Simulation summary

Formula; Symmetry; Case; Method; Cell volume per atom [Å³/atom]
BaMg2PtAu; I4mm; -; rVV10; 24.7
La3Rh4Ge4; Immm; under biaxial strain of -1.5% in the (001) plane; DFT (r2SCAN); 20.2